Simulation summary

Ba-Rh-Zn compound BaRh<sub>3</sub>Zn<sub>2</sub> (P6/mmm) by vdW-DF-C09 -> unit-cell volume 106.7 Å³, number of atoms in the cell 6
Sc<sub>4</sub>O<sub>3</sub>S<sub>3</sub> (P2/m) by SevenNet-l3i5 (machine-learned potential) -> unit-cell volume (10 atoms) 157.6 Å³
lithium platinum hydride Li<sub>5</sub>Pt<sub>2</sub>H<sub>12</sub> (R-3m) by r2SCAN -> unit-cell volume (hexagonal axes) 523.3 Å³, number of formula units Z 3, volume per atom 9.180 Å³
Hg<sub>3</sub>O<sub>2</sub>(TeO<sub>3</sub>) (P6<sub>3</sub>mc) by r²SCAN+rVV10 -> unit-cell volume (Z = 2) 293.2 Å³, volume per atom 16.29 Å³
zinc cadmium oxide ZnCd<sub>3</sub>O<sub>8</sub> (R-3) by HSE06 -> unit-cell volume (hexagonal axes) 423.7 Å³, number of formula units Z 3
S (Cmme) by r²SCAN+D3(BJ) -> unit-cell volume (8 atoms) 193.9 Å³
Hg<sub>6</sub>Se<sub>3</sub>TeS<sub>2</sub> (P2) by PET-OMat-S (machine-learned potential) -> unit-cell volume (12 atoms) 343.2 Å³, volume per atom 28.60 Å³
BaLaRhPd (Pmmn) by r²SCAN+rVV10 -> unit-cell volume 212.5 Å³, number of atoms in the cell 8
ordered Hg<sub>0.5</sub>Cd<sub>0.25</sub>Zn<sub>0.25</sub>Se (P-42m) by r2SCAN -> unit-cell volume (8 atoms) 220.1 Å³
SrSnS2 (Pmm2) by PW91 -> unit-cell volume 107.1 Å³, number of atoms in the cell 4, volume per atom 26.77 Å³
sodium lithium titanium oxide NaLiTi<sub>4</sub>O<sub>8</sub> (F-43m) by GFN1-xTB (tight binding) -> unit-cell volume 483.2 Å³, number of formula units Z 4
manganese tungsten nitride Mn<sub>31</sub>WN<sub>32</sub> (I4/mmm) by r2SCAN -> unit-cell volume (Z = 2) 1193 Å³